formula  space group  case  theory  result
Hf4C2AsTe  P-6m2  -  DFT (r2SCAN)  formation energy -1.05 eV atom⁻¹
CaHfAu<sub>4</sub>  P4/mmm, no. 123  -  DFT (r2SCAN)  modulus of the hafnium nuclear quadrupole coupling e²Qq/h 408 MHz; highest NQR transition frequency for Hf 87.5 MHz
SrPdBi  Pnma, no. 62  -  r2SCAN+rVV10  average Bader volume per Sr atom 19.5 Å3; average Bader volume per Pd atom 25.9 Å3; average Bader volume per Bi atom 32.5 Å3
Ni<sub>3</sub>Pd<sub>3</sub>Se<sub>8</sub>  R-3m, no. 166  -  DFT (r2SCAN)  resistivity–mean free path product along the worst axis 22.8 ×10⁻¹⁶ Ω m²; charge-current spin polarization P<sub>j</sub> 26 %
DyCoGa<sub>5</sub>  P4/mmm, no. 123  (100) surface plane, top layer a half-occupied layer of Ga, then DyCoGa<sub>2</sub>  DFT (r2SCAN)  average surface stress (f<sub>xx</sub> + f<sub>yy</sub>)/2 (positive in tension) 1.7 N/m
Zr<sub>2</sub>TiS<sub>3</sub>Se<sub>3</sub>  R3, no. 146  +0.5% strain applied along the [11-20] axis  r2SCAN+D3(BJ)  strain energy E<sub>s</sub> 0.191 meV atom⁻¹; σ (uniaxial, tension positive) 0.619 GPa
anti-rutile Ti<sub>2</sub>N  -  biaxial ε<sub>∥</sub> = -1.2%, (100) plane  r2SCAN+D3(BJ)  N(E) within ~0.2 eV of E<sub>F</sub> 0.435 states/eV per atom; strain energy E<sub>s</sub> 3.376 meV atom⁻¹; average of the two in-plane principal stresses (tension taken as positive) -3.751 GPa
ThCl<sub>4</sub>  I4<sub>1</sub>/a, no. 88  -  r2SCAN+rVV10  calculated E<sub>g</sub> (direct) 4.24 eV; calculated E<sub>g</sub>^SOC 4.09 eV